DFT results

Crystal & Space group & Functional & Quasiparticle residue at the top of the valence band & QP renormalization factor Z$_{CBM}$ \\
\hline
Cu$_{2}$ZnSnTeSe$_{3}$ & Cm & GW (G0W0@HSE06) & 0.73 & 0.76 \\
Ba$_{2}$CuWO$_{6}$ & I4/mmm & GW (G0W0@r2SCAN) & 0.68 & 0.65 \\
thortveitite-type copper pyroarsenate & - & GW (G0W0@r2SCAN) & 0.66 & 0.65 \\
CuMg$_{2}$InS$_{4}$ & I-42m & GW (G0W0@r2SCAN) & 0.69 & 0.79 \\